Calculations on KH2NiPO5 (Pmn21) with PBEsol yield a conventional cell volume of 211.6 Å³ and a number of formula units Z of 2.
With MACE-MPA-0 (machine-learned potential), we obtain for ScCsOS (No. 25) a conventional cell volume of 111.4 Å³ and a number of formula units Z of 1.